Ba3Ta2S8 [#10] by r2SCAN+rVV10 -> energy above hull 0.0 meV/atom, cohesive energy 5.52 eV/atom, density 5.25 g/cm³, formation energy with spin-orbit coupling -1.833 eV/atom
Zn5Se4S [#160] by r2SCAN -> energy above hull 8 meV/atom, cohesive energy 2.91 eV/atom, density 5.07 g/cm³
Ca3LuSb3 [#9] by r2SCAN+rVV10 -> energy above hull 7 meV/atom, cohesive energy 4.05 eV/atom, density 5.45 g/cm³, formation energy with spin-orbit coupling -1.243 eV/atom
weberite (Na2MgAlF7) by r2SCAN -> energy above hull 0.0 meV/atom, cohesive energy 4.82 eV/atom, density 2.99 g/cm³ [lab value: density 2.96 g/cm³ (weberite, specific gravity of mineral)]
Ca2MnAlS5 [#36] by r2SCAN -> energy above hull 69 meV/atom, cohesive energy 4.51 eV/atom, density 2.86 g/cm³
Ba2BeP2 [Ibam] by r2SCAN+rVV10 -> energy above hull 0.0 meV/atom, cohesive energy 4.17 eV/atom, density 4.34 g/cm³
K2ZrTiO5 [Cmc21] by r2SCAN -> energy above hull 60 meV/atom, cohesive energy 5.88 eV/atom, density 3.59 g/cm³
SrMg3SnN4 [#8] by r2SCAN -> energy above hull 34 meV/atom, cohesive energy 4.00 eV/atom, density 4.38 g/cm³, formation energy with spin-orbit coupling -0.742 eV/atom
CaV(BO3)2 [#2] by r2SCAN+U -> energy above hull 38 meV/atom, density 3.37 g/cm³
Am(OH)2Cl [#11] by r2SCAN -> energy above hull 0.0 meV/atom, cohesive energy 4.37 eV/atom, density 6.91 g/cm³, formation energy with spin-orbit coupling -2.073 eV/atom
Sr4CuZnW2O12 [#83] by r2SCAN -> energy above hull 20 meV/atom, cohesive energy 5.73 eV/atom, density 6.95 g/cm³, formation energy with spin-orbit coupling -2.594 eV/atom
DyCrTeO6 [P-31c] by r2SCAN+U (remark: 4f levels left out) -> energy above hull 0.0 meV/atom, density 6.60 g/cm³, net moment without 4f moments 0.00 μB per formula unit, formation energy with spin-orbit coupling -2.410 eV/atom
NaH2PO4·H2O [Pna21] by r2SCAN -> energy above hull 1 meV/atom, cohesive energy 4.23 eV/atom, density 2.11 g/cm³ [lab value: density 2.04 g/cm³ (orthorhombic)]
LiTlZnCl4 [#11] by r2SCAN+rVV10 -> energy above hull 34 meV/atom, cohesive energy 3.11 eV/atom, density 4.11 g/cm³, formation energy with spin-orbit coupling -1.521 eV/atom
PbFePuO6 [#163] by r2SCAN+U -> energy above hull 86 meV/atom, density 7.57 g/cm³, formation energy with spin-orbit coupling -2.000 eV/atom
Ge3As4 [P-43m] by r2SCAN -> energy above hull 56 meV/atom, cohesive energy 3.31 eV/atom, density 5.27 g/cm³
Ag3HfF9 [#9] by r2SCAN -> energy above hull 56 meV/atom, cohesive energy 4.08 eV/atom, density 6.23 g/cm³, formation energy with spin-orbit coupling -2.318 eV/atom
ZnNiF4 [C2/c] by r2SCAN+U -> energy above hull 61 meV/atom, density 5.03 g/cm³
Tl2CaMgCl6 [#12] by r2SCAN+rVV10 -> energy above hull 14 meV/atom, cohesive energy 3.67 eV/atom, density 4.32 g/cm³, formation energy with spin-orbit coupling -1.969 eV/atom
NaTeF5 (sodium pentafluorotellurate(IV)) [#62] by r2SCAN -> energy above hull 0.0 meV/atom, cohesive energy 3.62 eV/atom, density 3.83 g/cm³, formation energy with spin-orbit coupling -2.508 eV/atom
La2NbO5 [#87] by r2SCAN -> energy above hull 96 meV/atom, cohesive energy 6.94 eV/atom, density 5.99 g/cm³
NaAsF4 [#14] by r2SCAN+rVV10 -> energy above hull 0.0 meV/atom, cohesive energy 3.83 eV/atom, density 3.30 g/cm³
Ac2P3N7 [#15] by r2SCAN -> energy above hull 0.0 meV/atom, cohesive energy 5.46 eV/atom, density 6.83 g/cm³, formation energy with spin-orbit coupling -1.233 eV/atom
Cs2Cu2ThSe4 [C2/m] by r2SCAN+rVV10 -> energy above hull 0.0 meV/atom, cohesive energy 4.32 eV/atom, density 6.15 g/cm³, formation energy with spin-orbit coupling -1.325 eV/atom